Simulation summary

r2SCAN+rVV10 predicts that RbAuTe in Cmcm has a volume of the unit cell of 441.5 Å³, a number of atoms in the cell of 12 and a volume per atom of 36.79 Å³. DFT (r2SCAN) gives SiPS in Pbam a volume of the unit cell of 251.6 Å³ and a number of formula units Z of 4. DFT (PBE) gives Cd2TeS in P-4m2 a volume of the unit cell of 123.6 Å³ and a number of atoms in the cell of 4. DFT (PBEsol) predicts that Nb4N3 in Cmmm has a volume of the unit cell of 163.2 Å³ and a number of formula units Z of 2. DFT (r2SCAN) predicts that FeRh4ZnPb2 in P4/mmm has a volume of the unit cell (8 atoms) of 125.9 Å³. DFT (r2SCAN) predicts that IrOs2Te6 in Pbca has a volume of the unit cell of 806.0 Å³ and a number of formula units Z of 4. MACE-MPA-0 (machine-learned potential) predicts that Co3Pt2Pd2Ni in P-4m2 has a volume of the unit cell (8 atoms) of 107.5 Å³. DFT (r2SCAN) predicts that orthorhombic antiperovskite Ca3PN has a volume of the unit cell (20 atoms) of 417.0 Å³. PET-OMAD-S (machine-learned potential) gives SrPd4Si2 in P42/mnm a volume of the unit cell of 231.7 Å³ and a number of formula units Z of 2. vdW-DF-cx predicts that PSe2 in C2 (remark: doubtful: it relaxed to a cell whose proportions differ from the given one's by over 8%) has a volume of the unit cell (24 atoms) of 574.3 Å³ and a volume per atom of 23.93 Å³. SevenNet-l3i5 (machine-learned potential) gives SmOF in R-3m a volume of the unit cell (hexagonal axes) of 262.1 Å³ and a number of formula units Z of 6. r2SCAN+D3(BJ) gives AlBiSe in P21/m a volume of the unit cell (Z = 2) of 179.2 Å³. r2SCAN+D3(BJ)-ATM+SOC predicts that LaAg4Al2 in I4/mmm has a volume of the unit cell of 266.2 Å³, a number of formula units Z of 2 and a volume per atom of 19.02 Å³. MS0 predicts that W3MoC2Si2 in P3m1 has a volume of the unit cell of 101.8 Å³ and a number of formula units Z of 1. DFT (r2SCAN) gives Mn3NiSb3 in Pnma a volume of the unit cell of 530.6 Å³ and a number of atoms in the cell of 28. PBE+U gives KNa2CrO3 in P42/mnm a volume of the unit cell of 460.0 Å³ and a number of atoms in the cell of 28. DFT (r2SCAN) gives InGa2AlO6 in Pna21 a volume of the unit cell of 432.4 Å³, a number of formula units Z of 4 and a volume per atom of 10.81 Å³. PBE+D3(BJ) gives Zr2Se3S in Cm a volume of the unit cell of 285.3 Å³, a number of formula units Z of 2 and a volume per atom of 23.78 Å³. LAK gives HgPb4S3Se2 in I4/mmm a volume of the unit cell of 587.5 Å³ and a number of formula units Z of 2. r2SCAN+rVV10 gives Ca6SbAs2I3 in C2/m a volume of the unit cell (24 atoms) of 760.3 Å³. BEEF-vdW predicts that NbNi2Ga in Immm has a volume of the unit cell of 108.1 Å³ and a number of atoms in the cell of 8. DFT (r2SCAN) gives K5AgO2I2 in Pbam a volume of the unit cell (Z = 2) of 558.2 Å³. DFT (PBEsol) gives Sc5AlN6 in P4/mmm a volume of the unit cell (12 atoms) of 129.5 Å³ and a volume per atom of 10.79 Å³. DFT (r2SCAN) gives WMoB4 in R3m a volume of the unit cell (hexagonal axes) of 164.2 Å³ and a number of atoms in the cell of 18. HISS predicts that Cu2AuSbSe4 in I-42m has a volume of the unit cell (16 atoms) of 382.1 Å³. DFT (PBE) predicts that tetragonal Cr2B has a volume of the unit cell (Z = 4) of 112.7 Å³. DFT (PBE) predicts that L12 Fe3Pt in Pm-3m has a volume of the unit cell of 52.15 Å³ and a number of formula units Z of 1. DFT (r2SCAN) predicts that TiPd3Au2 in Cmmm has a volume of the unit cell of 188.3 Å³ and a number of formula units Z of 2. DFT (r2SCAN) predicts that LaGaN in R-3m has a volume of the unit cell (hexagonal axes) of 347.0 Å³ and a number of atoms in the cell of 18. MACE-MPA-0 (machine-learned potential) gives Cd6ZnS7 in I-4m2 a volume of the unit cell (28 atoms) of 709.7 Å³. DFT (r2SCAN) gives Ca6Pd3RhO12 in P-1 a volume of the unit cell (22 atoms) of 276.5 Å³ and a volume per atom of 12.57 Å³. DFT (LDA) predicts that rocksalt CsCl in Fm-3m has a volume of the unit cell (8 atoms) of 310.4 Å³.